With DFT-PBEsol, we obtain for U2N2S (P-3m1) (remark: doubtful) a net magnetic moment of 0.46 μB/atom.
Calculations on Ca2Rh2As (C2/c) with DFT (r2SCAN) yield a net magnetic moment of 0.00 μB/atom.
With DFT (r2SCAN), we obtain for TiTaC2 (R-3m) a net magnetic moment of 0.00 μB/atom.
With r2SCAN+rVV10, we obtain for Ti2NbPd (Fm-3m) (remark: the magnetic order is undecided) a net magnetic moment of 0.04 μB/atom.
Calculations on Ba3Al2N4 (Pnna) with r2SCAN+rVV10 yield a net magnetic moment of 0.00 μB/atom.
Calculations on Hf3FeSi3 (C2/m) with DFT (r2SCAN) yield a net magnetic moment of 0.00 μB/atom.
Calculations on PdO2 (palladium dioxide) (Pnnm) with r2SCAN+rVV10 yield a net magnetic moment of 0.00 μB/atom.
With r2SCAN+D4, we obtain for YbAgGe (P-62m) a net magnetic moment of 0.14 μB/atom.
With r2SCAN+U, we obtain for Mo(PO4)F (C2/m) a net magnetic moment of 0.00 μB/atom.
Calculations on the (100) surface of FeRh2Pt (I-4m2) (7.6 Å film) with DFT (LDA) yield a net magnetic moment of 0.95 μB/atom.
Calculations on the (100) surface of Ba2NiB2O6 (C2/m) (12.3 Å film) with N12-SX yield a net magnetic moment of 0.18 μB/atom.
Calculations on CdGaPS (Pca21) with DFT (r2SCAN) yield a net magnetic moment of 0.00 μB/atom.
Calculations on La2MnO4 (I4/mmm) with hybrid DFT (HSE06) (remark: not the ground state) yield a net magnetic moment of 0.71 μB/atom.
Calculations on SrFe2Ga3 (Cmcm) with DFT (r2SCAN) yield a net magnetic moment of 0.00 μB/atom.
With BEEF-vdW, we obtain for PbMnF6 (R-3) (on the lattice of PbReF6) a net magnetic moment of 0.38 μB/atom.
With r2SCAN+rVV10, we obtain for CdTeI (C2/m) a net magnetic moment of 0.00 μB/atom.
With hybrid DFT (HSE06), we obtain for ordered Mg0.125Zn0.875O (Cm) a net magnetic moment of 0.00 μB/atom.
Calculations on ordered inverse spinel manganese orthotitanate with r2SCAN+U yield a net magnetic moment of 0.00 μB/atom. In experiments on Mn2TiO4 (spinel, Fd-3m), the saturation moment per atom is 0.071 μB (4.2 K, saturation).
Calculations on InAsSe3 (P21/m) with r2SCAN+rVV10 yield a net magnetic moment of 0.00 μB/atom.
With DFT (r2SCAN), we obtain for CaCrF6 (R-3m) a net magnetic moment of 0.25 μB/atom.
Calculations on Ag2HgSnTe4 (P-42m) with r2SCAN+rVV10 yield a net magnetic moment of 0.00 μB/atom.
Calculations on NaCuMnSe2 (Cm) (-0.8% isotropic strain within the (001) plane) with DFT-PBEsol yield a net magnetic moment of 0.00 μB/atom.
Calculations on Pb4Cu2Se3S2 (C2/m) with DFT (r2SCAN) yield a net magnetic moment of 0.00 μB/atom.
Calculations on NaGeTcO5 (C2/c) with DFT (r2SCAN) yield a net magnetic moment of 0.00 μB/atom.
Calculations on PuCu2P2 (P-3m1) with DFT (r2SCAN) yield a net magnetic moment of 0.00 μB/atom.
Calculations on MnPd3Au2 (Cmmm) with DFT (r2SCAN) yield a net magnetic moment of 0.00 μB/atom.
With hybrid DFT (HSE06), we obtain for Sc3InS6 (R3) a net magnetic moment of 0.00 μB/atom.
With DFT (r2SCAN), we obtain for Rh5Pt6Zn (Immm) a net magnetic moment of 0.28 μB/atom.
With DFT (r2SCAN), we obtain for Sc5Co2In4 (Pbam) a net magnetic moment of 0.00 μB/atom.
With DFT (r2SCAN), we obtain for ordered Sc0.8Al0.2N (P3m1) a net magnetic moment of 0.00 μB/atom.
With DFT (r2SCAN), we obtain for BaSm2PdO5 (P4/mbm) (remark: 4f moments left out) a net magnetic moment of 0.00 μB/atom.
Calculations on clinopyroxene cobalt metagermanate with r2SCAN+U yield a net magnetic moment of 0.00 μB/atom.